| compound | space group | functional | result |
|---|---|---|---|
| orthorhombic CaH₂ | - | HSE06+D3 | unit cell volume (12 atoms) 134.4 Å³ |
| In2NbVO8 | I-4 | HSE06 | unit cell volume 269.5 Å³; number of formula units Z 2; volume per atom 11.23 Å³ |
| MgCdTe₂ | #160 | PBE | unit cell volume (hexagonal axes) 421.2 Å³; number of atoms in the cell 12 |
| InGa₄AlAs₆ | #143 | r²SCAN | unit cell volume 284.1 Å³; number of atoms in the cell 12 |
| ZrNb₃C₄ | #139 | r²SCAN | unit cell volume (16 atoms) 186.4 Å³ |
| LaVO4 | I41/a | PBEsol | unit cell volume 317.1 Å³; number of formula units Z 4 |
| La₄IrAg | #216 | r²SCAN | unit cell volume (96 atoms) 2849 Å³; volume per atom 29.68 Å³ |
| Hf₅Ir | #12 | PET-MAD-S 1.6 (machine-learned potential) | unit cell volume 244.8 Å³; number of formula units Z 2 |